Simulation summary

Within r2SCANh, InGa4P2As3 (R3m) (+1.2% biaxial strain parallel to (0001)) is found to have a calculated smallest direct gap of 1.428 eV, an energy relative to the unstrained cell of 3.475 meV/atom and a mean in-plane stress, positive in tension of 2.003 GPa.
Within r2SCAN, K4ScPu3O12 (Im-3m) is found to have an energy above hull of 46 meV/atom, a cohesive energy of 5.29 eV/atom, a density of 6.33 g/cm³ and a formation energy with spin-orbit coupling of -2.800 eV/atom.
hexagonal HfB2 (+3% strain applied along the [11-20] axis) was studied in TPSS, where its density of states within about 0.2 eV of the Fermi level equals 0.099 states/eV per atom, its energy relative to the unstrained cell equals 15.01 meV/atom and its uniaxial stress, positive in tension equals 16.05 GPa.
HfSe3 on HfNCl was studied in r2SCAN+rVV10, where its binding energy equals 14.3 meV/Å², its spacing equals 3.46 Å and its interface dipole equals 0.0416 eV.